Calculated properties

compound, symmetry, functional, states at the Fermi level [per eV per atom]
As7Ho2Ni12, P-6, r²SCAN, 0.52
Sr2InAl3, Cm, r²SCAN, 0.20